Formula  Space group  Functional  Remark  Result
PbAg2SiSTe3  Cm  BEEF-vdW  -  unit cell volume 498.6 Å³; number of formula units Z 2; volume per atom 31.16 Å³
Rh2ZnPdBi8  I4/mmm  GGA-PBEsol  -  unit cell volume (24 atoms) 610.3 Å³
LiAg3Cl4  I-42m  GGA-PBEsol  -  unit cell volume 386.0 Å³; number of formula units Z 2
Y4RhSb  C2/c  r2SCAN meta-GGA  -  unit cell volume 665.3 Å³; number of formula units Z 4
LiCu3TiS4  P-43m  LAK  -  unit cell volume (Z = 1) 171.9 Å³
KNaLaNbO5  P4/nmm  r2SCAN meta-GGA  -  unit cell volume (18 atoms) 277.7 Å³
Ti3Pd5  P4/mmm  MS2  -  unit cell volume 121.3 Å³; number of atoms in the cell 8; volume per atom 15.17 Å³
MgAuCuSn  F-43m  GGA-PBEsol  -  unit cell volume (Z = 4) 281.0 Å³
Ti3Mn8Al  P3m1  MACE-MPA-0 (machine-learned potential)  -  unit cell volume (12 atoms) 150.4 Å³
MgNbFe2  Fm-3m  HSE06 hybrid DFT  doubtful  unit cell volume 257.0 Å³; number of formula units Z 4
SnTa3CGe3  Cm  SevenNet-0 (machine-learned potential)  doubtful: it relaxed to a cell whose proportions differ from the given one's by over 8%  unit cell volume (Z = 2) 275.5 Å³
pyrite-type MgO2  -  r2SCAN meta-GGA  -  unit cell volume (12 atoms) 112.9 Å³
In6Al2N4AsP3  Cm  PET-OMat-S (machine-learned potential)  -  unit cell volume 696.0 Å³; number of atoms in the cell 32; volume per atom 21.75 Å³
Mn3Ni7Ge2  I4/mmm  r2SCAN meta-GGA  -  unit cell volume 282.2 Å³; number of formula units Z 2
AgIn2NiBiSb  C2  HSE06 hybrid DFT  -  unit cell volume (12 atoms) 263.0 Å³
Ni2TiSi2O8  C2/m  r2SCAN+U  -  unit cell volume 255.8 Å³; number of atoms in the cell 26; volume per atom 9.840 Å³